Crystal & Symmetry & Case & Functional & Remark & Result \\
\hline
LuCuO2 & P63/mmc & electrons & r2SCAN + SOC & - & peak relaxation-time-normalized power factor at 300 K with S at least 100 μV K⁻¹ in absolute value 3.5 ×10¹⁰ W/(m K² s) \\
InSrAs & Pnma & hole-type charge carriers & HSE06 + SOC & - & peak relaxation-time-normalized power factor at 300 K 4.2 ×10¹⁰ W/(m K² s); peak relaxation-time-normalized power factor at 600 K 9.5 ×10¹⁰ W/(m K² s); peak relaxation-time-normalized power factor at 900 K 13 ×10¹⁰ W/(m K² s) \\
Na3Rh(NO2)6 & R-3m & electrons & HSE06 + SOC & The electrons are so heavy that they may hop rather than move in bands, which the calculation assumes & peak relaxation-time-normalized power factor at 300 K 12 ×10¹⁰ W/(m K² s); peak relaxation-time-normalized power factor at 600 K 10 ×10¹⁰ W/(m K² s); peak relaxation-time-normalized power factor at 900 K 9.8 ×10¹⁰ W/(m K² s) \\
Zn4KP3 & R-3m & electrons in the conduction band & HSE06 + SOC & - & peak relaxation-time-normalized power factor at 300 K 33 ×10¹⁰ W/(m K² s); peak relaxation-time-normalized power factor at 600 K 65 ×10¹⁰ W/(m K² s); peak relaxation-time-normalized power factor at 900 K 92 ×10¹⁰ W/(m K² s) \\
Li2SiO3 & Cmc21 & holes & HSE06 + SOC & - & peak relaxation-time-normalized power factor at 300 K 15 ×10¹⁰ W/(m K² s); peak relaxation-time-normalized power factor at 600 K 34 ×10¹⁰ W/(m K² s); peak relaxation-time-normalized power factor at 900 K 39 ×10¹⁰ W/(m K² s) \\
BeZnSe2 & Pmn21 & hole-type charge carriers & HSE06 + SOC & - & peak relaxation-time-normalized power factor at 300 K with S at least 100 μV K⁻¹ in absolute value 4.0 ×10¹⁰ W/(m K² s); peak relaxation-time-normalized power factor at 600 K with S at least 100 μV K⁻¹ in absolute value 13 ×10¹⁰ W/(m K² s) \\
bismuth diselenide & C2/m & electrons in the conduction band & HSE06 + SOC & - & peak relaxation-time-normalized power factor at 300 K with S at least 100 μV K⁻¹ in absolute value 8.2 ×10¹⁰ W/(m K² s) \\
TlSn2Br5 & I4/mcm & electrons & r2SCAN + SOC & - & peak relaxation-time-normalized power factor at 600 K with S at least 100 μV K⁻¹ in absolute value 15 ×10¹⁰ W/(m K² s) \\